DFT results

CuGe [P6_3/mmc] by mBEEF (remark: doubtful: it includes the strain energy of another functional's geometry) → enthalpy of formation 0.05 eV atom⁻¹